Computed values

Calculations on Sc$_{2}$CoNiGa intermetallic (space group No. 44) with r2SCAN yield a shear modulus of 46.6 GPa, a Young's modulus of 123 GPa, a Poisson ratio of 0.32, a density of 5.89 g/cm³, a hydrostatic bulk modulus of 114 GPa and a universal anisotropy index of 0.97.
With r2SCAN, we obtain for Sc2MgZr3 (space group Cmcm) a shear modulus of 32.9 GPa, a Young's modulus of 84.9 GPa, a Poisson ratio of 0.29, a density of 4.54 g/cm³, a hydrostatic bulk modulus of 67.6 GPa and a universal anisotropy index of 1.7.
With PBEsol, we obtain for Y3SiN (space group P4/mbm) a shear modulus of 54 GPa and a Young's modulus of 137 GPa.
With r²SCAN+rVV10, we obtain for Ca$_{2}$PbF$_{6}$ (calcium lead fluoride) (space group No. 62) a shear modulus of 29 GPa and a Young's modulus of 79 GPa.
With r2SCAN, we obtain for La$_{3}$ZnAl$_{3}$Ge$_{2}$ (lanthanum zinc aluminum germanide) (space group No. 189) a shear modulus of 26.2 GPa, a Young's modulus of 69.8 GPa, a Poisson ratio of 0.34, a density of 5.68 g/cm³, a hydrostatic bulk modulus of 69.9 GPa and a universal anisotropy index of 6.1.
Calculations on BaAg$_{8}$S$_{5}$ (barium silver sulfide) (space group No. 11) with r2SCAN yield a shear modulus of 14.4 GPa, a Young's modulus of 39.5 GPa, a Poisson ratio of 0.37, a density of 6.58 g/cm³, a hydrostatic bulk modulus of 52.2 GPa and a universal anisotropy index of 0.16.
With PBEsol, we obtain for Sr$_{2}$La$_{2}$O$_{5}$ (strontium lanthanum oxide) (space group No. 64) a shear modulus of 48 GPa and a Young's modulus of 125 GPa.
With r2SCAN, we obtain for CoNiPd4Si3 (space group Amm2) a shear modulus of 49 GPa and a Young's modulus of 135 GPa.
With r²SCAN+U, we obtain for MnGa$_{2}$O$_{4}$ (manganese gallium oxide) (space group No. 82) a shear modulus of 30.5 GPa, a Young's modulus of 82.5 GPa, a Poisson ratio of 0.35, a density of 4.52 g/cm³, a hydrostatic bulk modulus of 92.9 GPa and a universal anisotropy index of 1.9.
With r2SCAN, we obtain for NbPdAu (space group Pnma) a shear modulus of 81.3 GPa, a Young's modulus of 215 GPa, a Poisson ratio of 0.33, a density of 13.4 g/cm³, a hydrostatic bulk modulus of 205 GPa and a universal anisotropy index of 0.91.
With r²SCAN+U, we obtain for AgNiFeF6 (space group P-31c) a shear modulus of 17.6 GPa, a Young's modulus of 47.8 GPa, a Poisson ratio of 0.36, a density of 4.55 g/cm³, a hydrostatic bulk modulus of 47.7 GPa and a universal anisotropy index of 1.3.
Calculations on CrMn2Pt (space group P4/mmm) with r2SCAN yield a shear modulus of 81.3 GPa, a Young's modulus of 202 GPa, a Poisson ratio of 0.24, a density of 10.3 g/cm³, a hydrostatic bulk modulus of 129 GPa and a universal anisotropy index of 0.84.